formula, symmetry, system, method, remark, result
Ni4Si, I4/m, -, r²SCAN, -, density 8.37 g/cm³; energy above competing phases 57 meV/atom; cohesive energy 4.95 eV/atom; states at Fermi level 0.88 per eV per atom
Cr₃Fe₃N₁₆W₈, R3̄m, -, r²SCAN, -, density 11.06 g/cm³; energy above competing phases -8 meV/atom; cohesive energy 6.06 eV/atom; states at Fermi level 0.14 per eV per atom
HfSbSe₆Ti, C2/m, -, r²SCAN+rVV10, -, density 6.05 g/cm³; energy above competing phases 42 meV/atom; cohesive energy 4.39 eV/atom
amorphous Si₀.₅₆Al₀.₃₇Zr₀.₀₇O₁.₆₅₆N₀.₁₀₆, -, -, r²SCAN+rVV10, a learned potential made the glass, density 2.868 g/cm³; Young's modulus 101.293 GPa; mean coordination of the cations 4.284; mean bond length 1.744 Å; formation energy -2.930 eV/atom
O₂₈Pb₉Ti₅, Cmmm, -, r²SCAN+U+rVV10, -, density 8.02 g/cm³; energy above competing phases 36 meV/atom; states at Fermi level 0.03 per eV per atom
S₄Se₄Sn₃Ta, P3m1, -, rVV10, -, density 5.682 g/cm³; mean distance to the nearest neighbour 2.698 Å; lattice constant a 3.662 Å; lattice constant c 24.69 Å; mean distance from the Sn site to its 6 nearest neighbours 2.707 Å
Ga₂InN₃, Cmc2₁, -, r²SCAN+rVV10, -, density 6.55 g/cm³; energy above competing phases 10 meV/atom; cohesive energy 4.37 eV/atom
Bi₁₅Cl₁₅O₁₆Po₂, P4mm, -, r²SCAN+rVV10, -, density 7.84 g/cm³; energy above competing phases 41 meV/atom; cohesive energy 3.66 eV/atom
GaNTiV, P6₃mc, spin-paired calculation, r²SCAN, -, density 6.23 g/cm³; cohesive energy 5.33 eV/atom; states at Fermi level 0.586 per eV per atom
double perovskite barium nickel tungstate, -, -, r²SCAN, -, density 7.75 g/cm³; energy above competing phases -30 meV/atom; cohesive energy 6.00 eV/atom
YNi4In6, I-42m, -, r²SCAN, -, density 8.04 g/cm³; energy above competing phases -4 meV/atom; cohesive energy 3.72 eV/atom; states at Fermi level 0.28 per eV per atom
Co₂NbRu₂Zr, Imm2, -, r²SCAN, -, density 9.688 g/cm³; mean distance to the nearest neighbour 2.592 Å; lattice constant a 4.877 Å; lattice constant b 5.033 Å; lattice constant c 7.042 Å; mean distance from the Zr site to its 16 nearest neighbours 2.942 Å